DFT results

Within HSE06 hybrid DFT, a Ti atom occupying a Si lattice site (TiSi) in 4H-SiC (space group P6<sub>3</sub>mc) (remark: shallow levels aren't counted) is found to have a highest stable charge state q<sub>max</sub> of 0 e and a most negative thermodynamically stable charge state of -1 e.
CdAlSbS (space group Pca2<sub>1</sub>) was studied in r2SCAN meta-GGA, where its atomic volume equals 27 Å3/atom.
Within r2SCAN meta-GGA, BaMg<sub>3</sub>O<sub>4</sub> (space group Pmmn) is found to have a net magnetic moment μ of 0.0 Bohr magnetons per atom.
FeNiPt<sub>4</sub> (space group Cmmm) was studied in r2SCAN meta-GGA, where its N(E<sub>F</sub>) including spin-orbit coupling equals 0.58 per eV per atom and its cohesive energy E<sub>c</sub> including the spin-orbit interaction equals 5.20 eV per atom.
CaTiH<sub>4</sub> (space group R-3m) (in the unit cell of SrTiH<sub>4</sub>) was studied in HSE06 hybrid DFT, where its bulk modulus K equals 51 GPa.
Zn<sub>4</sub>BeO<sub>5</sub> (space group P2<sub>1</sub>) was studied in r2SCAN meta-GGA, where its net magnetic moment μ equals 0.0 Bohr magnetons per atom.
Within r2SCAN meta-GGA, the 121Sb Mössbauer spectrum of K<sub>3</sub>Cd<sub>2</sub>SbO<sub>6</sub> (space group C2/m) is found to have a δ(Sb) relative to InSb of 7.27 mm/s, a Sb Mössbauer quadrupole coupling constant e²qQ of -0.90 mm/s, an electric field gradient V<sub>zz</sub> at Sb of 2.06 ×10²¹ V/m² and a Sb quadrupolar asymmetry parameter η<sub>Q</sub> of 0.10.
CsAsF<sub>4</sub> (space group P2<sub>1</sub>) was studied in r2SCAN meta-GGA, where its elastic constant C<sub>11</sub> equals 23.6 GPa, its elastic constant C<sub>12</sub> equals 13.2 GPa, its elastic constant C<sub>13</sub> equals 11.3 GPa, its elastic constant C<sub>22</sub> equals 21.5 GPa, its elastic constant C<sub>23</sub> equals 6.6 GPa and its elastic constant C<sub>33</sub> equals 30.5 GPa.
Within HSE06 hybrid DFT, a neutral vacancy on the Ag sublattice (VAg) (9-fold site) in Ca<sub>3</sub>Ag<sub>4</sub>Al<sub>7</sub> (space group P-1) (28-atom host supercell, chemical potentials taken from the elemental phases) (remark: doubtful: it includes the strain energy of another functional's geometry) is found to have an E<sub>f</sub> of 1.1 eV.
MgCu<sub>3</sub>Ga<sub>3</sub> (space group R-3) was studied in r2SCAN meta-GGA, where its PDOS(E<sub>F</sub>) of copper 3d orbitals per eV per atom of Cu equals 0.077, its PDOS(E<sub>F</sub>) of gallium 4s orbitals per eV per atom of Ga equals 0.037 and its PDOS(E<sub>F</sub>) of gallium 4p orbitals per eV per atom of Ga equals 0.31.
A vacancy on the B sublattice (VB) in Tm<sub>4</sub>O<sub>4</sub>(BO<sub>3</sub>)Cl (space group P2<sub>1</sub>/c) was studied in r²SCAN with HSE06 band edges (remark: 4f levels left out), where its double donor level (+2/+1) above E<sub>v</sub> equals 0.53 eV, its double donor level (+2/+1) below E<sub>c</sub> equals 6.00 eV, its donor level (+1/0) above E<sub>v</sub> equals 1.43 eV, its donor level (+1/0) below E<sub>c</sub> equals 5.10 eV, its acceptor level (0/-1) above E<sub>v</sub> equals 2.02 eV and its acceptor level (0/-1) below E<sub>c</sub> equals 4.51 eV.
Sr2NiSn2 (space group C2/m) was studied in r2SCAN meta-GGA, where its N(E<sub>F</sub>) including spin-orbit coupling equals 0.63 per eV per atom.
La<sub>2</sub>Br<sub>5</sub>Cl (space group Pm) was studied in r²SCAN+rVV10 shifted to the HSE06 gap, where its principal refractive index at 589 nm (axis inclined 31° to c) equals 2.03, its refractive index at 589 nm in a direction 59° from the a axis equals 2.05 and its refractive index along the b axis at 589 nm equals 2.08.
Hf2ZrRhAu2Al3 (space group Amm2) was studied in r2SCAN meta-GGA, where its ε<sub>2</sub>^inter(3 eV) equals 14 and its ε<sub>2</sub>^inter(5 eV) equals 9.1.
C<sub>18</sub>H<sub>28</sub>CoF<sub>6</sub>O<sub>6</sub> (space group P-1) was studied in r²SCAN+rVV10, where its ΔE<sub>hull</sub> equals 201 meV/atom, its energy of cohesion equals 4.48 eV per atom and its calculated density equals 1.63 g/cc.
Within r2SCAN meta-GGA, U<sub>2</sub>Co<sub>2</sub>In (space group P4/mbm) is found to have an ε′(633 nm) of -0.70 and a dielectric loss factor ε″ at 633 nm wavelength of 27.
A (100) film of Fe<sub>5</sub>Pt<sub>5</sub>Pd<sub>2</sub> (~12 Å thick, indexed on the ordered crystal's axes, outermost Fe replaced by Co) was studied in HSE06 hybrid DFT, where its density of electronic states g(E) within roughly 0.2 eV on either side of the Fermi level equals 0.381 states/eV per atom, its spin polarization near E<sub>F</sub> equals -27.00 % and its maximum site-projected spin moment equals 3.630 μB.
Within r2SCAN meta-GGA, Sc<sub>4</sub>ZnSnO (space group Cmcm) is found to have a computed E<sub>gap</sub> of 0.0 eV.
AgGaO(SeO<sub>4</sub>) (space group C2/c) was studied in r2SCAN meta-GGA, where its n(Ag 4d) per atom summed over filled states equals 9.9, its centre of gravity of the occupied Ag 4d states with respect to the top of the valence band equals -1.26 eV, its n(Ga 4s) per atom summed over filled states equals 0.5, its centre of gravity of the occupied Ga 4s states with respect to the top of the valence band equals -7.03 eV, its n(Ga 4p) per atom summed over filled states equals 0.8 and its centre of gravity of the occupied Ga 4p states with respect to the top of the valence band equals -5.43 eV.
Within r2SCAN meta-GGA, Rb<sub>2</sub>Zn<sub>2</sub>O<sub>3</sub> (space group P2<sub>1</sub>/c) is found to have an atomic volume of 16 Å3/atom.
A Si-on-S antisite defect (SiS) in La<sub>3</sub>AgSiS<sub>7</sub> (space group P6<sub>3</sub>) (Wyckoff 6c, x = 0.09, y = 0.26, z = 0.52, in the chemical potential limit that most favors the defect) was studied in r²SCAN with HSE06 band edges (remark: further charges may be stable), where its formation energy with the Fermi level at midgap equals 2.99 eV.
Within r2SCAN meta-GGA, BaMg<sub>2</sub>Cu (space group Cmcm) is found to have a heat of formation of -0.1 eV per atom.
Within DFT-LDA, B<sub>4</sub>AsP<sub>3</sub> (space group P-43m) is found to have an empirical Vickers hardness estimate of 23.99 GPa, a longitudinal sound velocity v<sub>l</sub> (polycrystalline) of 10.13 km/s, an aggregate shear-wave velocity V<sub>S</sub> of 6.537 km/s and a Debye temperature from elastic constants of 938.8 K.
Within MACE-MPA-0+D3(BJ) (machine-learned potential), KTlC2O6 (space group R-3) is found to have a bulk modulus K of 47 GPa.
The 121Sb Mössbauer spectrum of BaSbI (space group Cmcm) was studied in r²SCAN+rVV10, where its δ(Sb) relative to InSb equals -1.33 mm/s, its Sb Mössbauer quadrupole coupling constant e²qQ equals 23.62 mm/s and its electric field gradient V<sub>zz</sub> at Sb equals -53.9 ×10²¹ V/m².
ilmenite-type LiTaO3 (space group R-3) was studied in HSE06 hybrid DFT, where its computed E<sub>gap</sub> equals 6.2 eV. As measured, LiTaO3 (R3c) has a band gap of 4.8 eV.
the hexagonal antiperovskite Ba<sub>3</sub>SbN (21-30) surface was studied in r2SCAN meta-GGA (remark: perhaps lowered by a distortion), where its γ<sub>surf</sub> equals 0.6 J/m2.
Within DFT (PBEsol), F substituting for O (site 2 of 4) in SrAl2O4 (space group P63) (1 in 24) is found to have a unit-cell parameter a of 8.952 Å, a cell parameter along the c axis of 8.432 Å, a ⟨d⟩ from the doped site to its 2 NNs of 1.856 Å and an atomic volume change ΔΩ/Ω<sub>0</sub> of 1.630 %.
Zr2N (space group I41/amd) was studied in DFT (PBEsol), where its computed E<sub>gap</sub> equals 0.0 eV.
Within HSE06+SOC, p-type conduction in triclinic UH12C8O6 (space group No. 2) is found to have a peak relaxation-time-normalized power factor at 300 K of 21 ×10¹⁰ W/(m K² s), a peak relaxation-time-normalized power factor at 600 K of 25 ×10¹⁰ W/(m K² s) and a peak relaxation-time-normalized power factor at 900 K of 23 ×10¹⁰ W/(m K² s).
Within r²SCAN+U, CsUCl<sub>4</sub> (space group C2/c) is found to have a n(Cs 5p) per atom summed over filled states of 6.0, a centre of gravity of the occupied Cs 5p states with respect to the top of the valence band of -8.25 eV, a n(U 6d) per atom summed over filled states of 1.9, a n(U 5f) per atom summed over filled states of 3.0, a centre of gravity of the occupied U 5f states with respect to the top of the valence band of -0.59 eV and a n(Cl 3p) per atom summed over filled states of 5.4.
Within r²SCAN+U and HSE06, In2CrF6 (space group P-1) is found to have an ε<sub>s</sub> of 10.